Calculated properties

Within r2SCAN+rVV10, melt-quenched amorphous SiC:H (61 at.% Si, 5 at.% C and 34 at.% H, mass density 2.059 g cm⁻³) (remark: a learned potential made the glass; the alloy has partly unmixed) is found to have a scalar pressure P of 3.0 GPa.